Computed values

r²SCAN gives LaAgO2 (R-3m) a cell volume V (hexagonal axes, 12 atoms) of 233.0 Å³.

HSE predicts that Ba4RhAg3 (R-3m) has a cell volume V (hexagonal axes) of 782.6 Å³ and a number of atoms in the cell of 24.